Computed values

At the rVV10 level, Pt3TeSe5 in R3 shows a cell volume V (hexagonal axes, 27 atoms) of 610.4 Å³ and a volume per atom of 22.61 Å³.
According to rev-vdW-DF2, LuRu2GeSi in No. 42 has a cell volume of 335.7 Å³, a number of formula units Z of 4 and a volume per atom of 16.79 Å³.